At the r²SCAN+rVV10 level, Ac1 Na1 O6 Tc2 (Cmcm, No. 63) shows a volume per atom of 12.3 A^3/atom.
At the PBE level, a (11-20)-oriented surface of ordered Sc0.5In0.5N (R-3m, No. 166) (t_film = 8.2 Å) shows a surface energy of 1.98 J/m^2.